Simulation summary

With r²SCAN, we obtain for monoclinic Ca2Fe9O13 (C2/m) an E_hull of 52 meV per atom, a cohesive energy per atom of 5.27 eV atom⁻¹, a total density of states (TDOS) at E_F of 0.26 per eV per atom, a band value of the electronic specific heat coefficient of 14.4 mJ/(mol K²) and a theoretical density of 5.24 g/cm3.

Calculations on orthorhombic CrMnP2 (Pmn21) with r²SCAN yield an E_hull of 13 meV per atom, a cohesive energy per atom of 3.92 eV atom⁻¹, a total density of states (TDOS) at E_F of 0.25 per eV per atom, a band value of the electronic specific heat coefficient of 2.36 mJ/(mol K²) and a theoretical density of 5.03 g/cm3.

Calculations on orthorhombic Ni3Ir (Pmm2) with r²SCAN yield an E_hull of 59 meV per atom, a cohesive energy per atom of 5.22 eV atom⁻¹, a total density of states (TDOS) at E_F of 1.44 per eV per atom, a band value of the electronic specific heat coefficient of 13.56 mJ/(mol K²), a theoretical density of 13.09 g/cm3 and a ΔE_f with SOC of 0.039 eV atom⁻¹.

Calculations on rhombohedral Ba2Pt6InAs (R-3m) with r²SCAN yield an E_hull of 73 meV per atom, a cohesive energy per atom of 5.06 eV atom⁻¹, a total density of states (TDOS) at E_F of 0.48 per eV per atom, a band value of the electronic specific heat coefficient of 11.4 mJ/(mol K²), a theoretical density of 11.76 g/cm3 and a ΔE_f with SOC of -0.677 eV atom⁻¹.

With r²SCAN, we obtain for monoclinic Na3Np2HfS6 (C2/m) an E_hull of 37 meV per atom, a cohesive energy per atom of 4.82 eV atom⁻¹, a total density of states (TDOS) at E_F of 0.31 per eV per atom, a band value of the electronic specific heat coefficient of 8.8 mJ/(mol K²), a theoretical density of 5.68 g/cm3 and a ΔE_f with SOC of -1.761 eV atom⁻¹.

Calculations on rhombohedral BaSn2P2 (R-3m) with r2SCAN+rVV10 yield an E_hull of 6 meV per atom, a cohesive energy per atom of 3.86 eV atom⁻¹, a total density of states (TDOS) at E_F of 0.014 per eV per atom, a band value of the electronic specific heat coefficient of 0.15 mJ/(mol K²), a theoretical density of 5.30 g/cm3 and a ΔE_f with SOC of -0.608 eV atom⁻¹.

Calculations on orthorhombic Ir3Au2In8 (Cmmm) with r²SCAN yield an E_hull of 29 meV per atom, a cohesive energy per atom of 3.91 eV atom⁻¹, a total density of states (TDOS) at E_F of 0.30 per eV per atom, a band value of the electronic specific heat coefficient of 9.1 mJ/(mol K²), a theoretical density of 11.58 g/cm3 and a ΔE_f with SOC of -0.258 eV atom⁻¹.

Calculations on Ti2Ir3Al (Cmmm) with r²SCAN yield an E_hull of 100 meV per atom, a cohesive energy per atom of 6.66 eV atom⁻¹, a total density of states (TDOS) at E_F of 0.86 per eV per atom, a band value of the electronic specific heat coefficient of 12.18 mJ/(mol K²), a theoretical density of 13.34 g/cm3 and a ΔE_f with SOC of -0.924 eV atom⁻¹.

With r²SCAN, we obtain for tetragonal RhZnSn4 (I4/mcm) an E_hull of 126 meV per atom, a cohesive energy per atom of 3.42 eV atom⁻¹, a total density of states (TDOS) at E_F of 0.52 per eV per atom, a band value of the electronic specific heat coefficient of 7.32 mJ/(mol K²), a theoretical density of 8.26 g/cm3 and a ΔE_f with SOC of -0.091 eV atom⁻¹.

Calculations on NiBi2 (P-3m1) with r2SCAN+rVV10 yield an E_hull of 30 meV per atom, a cohesive energy per atom of 3.31 eV atom⁻¹, a total density of states (TDOS) at E_F of 0.48 per eV per atom, a band value of the electronic specific heat coefficient of 3.42 mJ/(mol K²), a theoretical density of 10.8 g/cm3 and a ΔE_f with SOC of 0.068 eV atom⁻¹.

Calculations on cubic Rb3Cd4F12 (Im-3m) with r²SCAN yield an E_hull of 10 meV per atom, a cohesive energy per atom of 3.43 eV atom⁻¹, a total density of states (TDOS) at E_F of 0.31 per eV per atom, a band value of the electronic specific heat coefficient of 14.1 mJ/(mol K²) and a theoretical density of 4.67 g/cm3.

Calculations on monoclinic Tl2Pb2OsO6 (C2/m) with r²SCAN yield an E_hull of 75 meV per atom, a cohesive energy per atom of 4.20 eV atom⁻¹, a total density of states (TDOS) at E_F of 0.18 per eV per atom, a band value of the electronic specific heat coefficient of 4.7 mJ/(mol K²), a theoretical density of 9.19 g/cm3 and a ΔE_f with SOC of -0.952 eV atom⁻¹.